r2SCAN+rVV10 and r2SCAN predicts that the mercury cadmium sulfide Hg2CdS3 (Cc, monoclinic) has a stiffness coefficient c44 of 11.9 GPa, a stiffness coefficient c55 of 12.0 GPa, a stiffness coefficient c66 of 16.8 GPa, a stiffness coefficient c15 of 6.6 GPa, a stiffness coefficient c25 of -6.7 GPa and a stiffness coefficient c35 of -0.2 GPa.

DFT (r2SCAN) predicts that the lanthanum cadmium arsenide La3Cd2As6 (C2/m, monoclinic) has a stiffness coefficient c44 of 31.1 GPa, a stiffness coefficient c55 of 43.1 GPa, a stiffness coefficient c66 of 45.5 GPa, a stiffness coefficient c15 of -3.4 GPa, a stiffness coefficient c25 of 2.3 GPa and a stiffness coefficient c35 of -1.4 GPa.

DFT (r2SCAN) gives SrGa2Al6 (P4/mmm) a stiffness coefficient c11 of 111 GPa, a stiffness coefficient c12 of 55.9 GPa, a stiffness coefficient c13 of 38.3 GPa, a stiffness coefficient c33 of 145 GPa, a stiffness coefficient c44 of 29.0 GPa and a stiffness coefficient c66 of 31.4 GPa.

r2SCAN+rVV10 gives Cd4GeSe6 (Cc, monoclinic) a stiffness coefficient c11 of 60.9 GPa, a stiffness coefficient c12 of 29.2 GPa, a stiffness coefficient c13 of 23.1 GPa, a stiffness coefficient c22 of 59.5 GPa, a stiffness coefficient c23 of 24.7 GPa and a stiffness coefficient c33 of 65.9 GPa.

DFT (r2SCAN) predicts that the molybdenum chromium gallium carbide Mo3CrGa2C2 (P3m1, trigonal) has a stiffness coefficient c11 of 311 GPa, a stiffness coefficient c12 of 100 GPa, a stiffness coefficient c13 of 145 GPa, a stiffness coefficient c33 of 300 GPa, a stiffness coefficient c44 of 124 GPa and a stiffness coefficient c14 of 3.1 GPa.

r2SCAN+rVV10 gives La4GeSeS2 (P2/m, monoclinic) a stiffness coefficient c44 of 61.8 GPa, a stiffness coefficient c55 of 61.5 GPa, a stiffness coefficient c66 of 45.0 GPa, a stiffness coefficient c15 of -25.8 GPa, a stiffness coefficient c25 of 23.8 GPa and a stiffness coefficient c35 of 0.0 GPa.

DFT (r2SCAN) gives LiNa3TeO5 (P-1, triclinic) a stiffness coefficient c45 of -1.7 GPa, a stiffness coefficient c46 of -0.1 GPa and a stiffness coefficient c56 of 5.5 GPa.

r2SCAN+U predicts that VP2O6 (C2/c, monoclinic) has a stiffness coefficient c11 of 161 GPa, a stiffness coefficient c12 of 79.4 GPa, a stiffness coefficient c13 of 35.0 GPa, a stiffness coefficient c22 of 133 GPa, a stiffness coefficient c23 of 37.0 GPa and a stiffness coefficient c33 of 219 GPa.

DFT (r2SCAN) predicts that the Y-Pd compound Y3Pd7 (C2/m, monoclinic) has a stiffness coefficient c46 of 2.0 GPa.

DFT (r2SCAN) gives NbO5As (P4/n, tetragonal) a stiffness coefficient c11 of 175 GPa, a stiffness coefficient c12 of -21.5 GPa, a stiffness coefficient c13 of 30.1 GPa, a stiffness coefficient c33 of 102 GPa, a stiffness coefficient c44 of 46.7 GPa and a stiffness coefficient c66 of 52.4 GPa.

DFT (r2SCAN) gives Hf3Pt4Bi2Sb2 (I-42m) a stiffness coefficient c11 of 175 GPa, a stiffness coefficient c12 of 95.6 GPa, a stiffness coefficient c13 of 92.7 GPa, a stiffness coefficient c33 of 170 GPa, a stiffness coefficient c44 of 52.9 GPa and a stiffness coefficient c66 of 62.5 GPa.

DFT (r2SCAN) predicts that Hf3O3N2 (Cmc21) has a stiffness coefficient c11 of 319 GPa, a stiffness coefficient c12 of 158 GPa, a stiffness coefficient c13 of 126 GPa, a stiffness coefficient c22 of 346 GPa, a stiffness coefficient c23 of 104 GPa and a stiffness coefficient c33 of 306 GPa.

r2SCAN+rVV10 gives C14H14CoN2O4 (P-1) a stiffness coefficient c45 of -11.6 GPa, a stiffness coefficient c46 of -5.3 GPa and a stiffness coefficient c56 of 1.9 GPa.

DFT (r2SCAN) predicts that Ti3N2S (P63/mmc, hexagonal) has a stiffness coefficient c11 of 407 GPa, a stiffness coefficient c12 of 98.2 GPa, a stiffness coefficient c13 of 150 GPa, a stiffness coefficient c33 of 426 GPa and a stiffness coefficient c44 of 180 GPa.

DFT (r2SCAN) predicts that LaAu3In (Cmcm) has a stiffness coefficient c44 of 7.0 GPa, a stiffness coefficient c55 of 26.3 GPa and a stiffness coefficient c66 of 2.9 GPa.

DFT (r2SCAN) predicts that the iron palladium phosphide Fe3PdP8 (P2/m, monoclinic) has a stiffness coefficient c44 of 97.9 GPa, a stiffness coefficient c55 of 170 GPa, a stiffness coefficient c66 of 176 GPa, a stiffness coefficient c15 of -10.3 GPa, a stiffness coefficient c25 of -12.5 GPa and a stiffness coefficient c35 of 9.7 GPa.

DFT (r2SCAN) gives the Ta-Mo compound Ta7Mo (Cmmm, orthorhombic) a stiffness coefficient c11 of 289 GPa, a stiffness coefficient c12 of 167 GPa, a stiffness coefficient c13 of 171 GPa, a stiffness coefficient c22 of 297 GPa, a stiffness coefficient c23 of 168 GPa and a stiffness coefficient c33 of 293 GPa.

DFT (r2SCAN) predicts that the strontium magnesium copper germanide Sr2MgCu4Ge3 (P-4m2, tetragonal) has a stiffness coefficient c11 of 137 GPa, a stiffness coefficient c12 of 26.5 GPa, a stiffness coefficient c13 of 55.4 GPa, a stiffness coefficient c33 of 109 GPa, a stiffness coefficient c44 of 40.2 GPa and a stiffness coefficient c66 of 32.6 GPa.

r2SCAN+rVV10 gives NbOI2Br (C2, monoclinic) a stiffness coefficient c46 of 0.7 GPa.

DFT (r2SCAN) predicts that the Ru-Zn-Ga compound Ru2Zn6Ga (C2/m, monoclinic) has a stiffness coefficient c11 of 194 GPa, a stiffness coefficient c12 of 108 GPa, a stiffness coefficient c13 of 89.6 GPa, a stiffness coefficient c22 of 169 GPa, a stiffness coefficient c23 of 146 GPa and a stiffness coefficient c33 of 188 GPa.

DFT (r2SCAN) gives the cobalt nickel boride Co3NiB4 (Pm, monoclinic) a stiffness coefficient c11 of 558 GPa, a stiffness coefficient c12 of 213 GPa, a stiffness coefficient c13 of 227 GPa, a stiffness coefficient c22 of 490 GPa, a stiffness coefficient c23 of 240 GPa and a stiffness coefficient c33 of 421 GPa.

DFT (r2SCAN) gives Cd2V2O7 (C2/m) a stiffness coefficient c44 of 45.7 GPa, a stiffness coefficient c55 of 38.5 GPa, a stiffness coefficient c66 of 25.9 GPa, a stiffness coefficient c15 of 4.7 GPa, a stiffness coefficient c25 of 20.0 GPa and a stiffness coefficient c35 of 8.8 GPa.

DFT (r2SCAN) gives Bi2YO4Br (P4/mmm, tetragonal) a stiffness coefficient c11 of 173 GPa, a stiffness coefficient c12 of 92.0 GPa, a stiffness coefficient c13 of 32.4 GPa, a stiffness coefficient c33 of 83.9 GPa, a stiffness coefficient c44 of 26.7 GPa and a stiffness coefficient c66 of 88.3 GPa.

DFT (r2SCAN) gives CaFePdGe2 (I-4m2) a stiffness coefficient c11 of 150 GPa, a stiffness coefficient c12 of 46.5 GPa, a stiffness coefficient c13 of 69.6 GPa, a stiffness coefficient c33 of 150 GPa, a stiffness coefficient c44 of 43.6 GPa and a stiffness coefficient c66 of 38.4 GPa.

r2SCAN+rVV10 gives Fe2TaTe3 (P21/m) a stiffness coefficient c46 of 14.5 GPa.

DFT (r2SCAN) gives the titanium palladium phosphide Ti2PdP2 (P63/mmc, hexagonal) a stiffness coefficient c11 of 234 GPa, a stiffness coefficient c12 of 215 GPa, a stiffness coefficient c13 of 95.0 GPa, a stiffness coefficient c33 of 175 GPa and a stiffness coefficient c44 of 69.0 GPa.

DFT (r2SCAN) gives the copper zirconium selenide Cu3ZrSe4 (P-43m, cubic) a stiffness coefficient c11 of 66.5 GPa, a stiffness coefficient c12 of 15.7 GPa and a stiffness coefficient c44 of 12.0 GPa.

DFT (r2SCAN) predicts that Ba2CuTaO6 (Fm-3m) has a stiffness coefficient c11 of 242 GPa, a stiffness coefficient c12 of 107 GPa and a stiffness coefficient c44 of 104 GPa.

DFT (r2SCAN) predicts that the Pd-Ag compound Pd3Ag (Cmmm, orthorhombic) has a stiffness coefficient c11 of 253 GPa, a stiffness coefficient c12 of 140 GPa, a stiffness coefficient c13 of 88.5 GPa, a stiffness coefficient c22 of 204 GPa, a stiffness coefficient c23 of 137 GPa and a stiffness coefficient c33 of 256 GPa.

DFT (r2SCAN) predicts that the bismuth magnesium oxide Bi2MgO4 (C2/m, monoclinic) has a stiffness coefficient c46 of 4.0 GPa.

DFT (r2SCAN) predicts that the yttrium platinum phosphide YPtP (P-6m2, hexagonal) has a stiffness coefficient c11 of 250 GPa, a stiffness coefficient c12 of 155 GPa, a stiffness coefficient c13 of 82.5 GPa, a stiffness coefficient c33 of 161 GPa and a stiffness coefficient c44 of 55.6 GPa.

DFT (r2SCAN) gives the calcium rhodium nitride CaRhN (P42/mmc, tetragonal) a stiffness coefficient c11 of 372 GPa, a stiffness coefficient c12 of 62.3 GPa, a stiffness coefficient c13 of 67.0 GPa, a stiffness coefficient c33 of 83.5 GPa, a stiffness coefficient c44 of 39.3 GPa and a stiffness coefficient c66 of 32.3 GPa.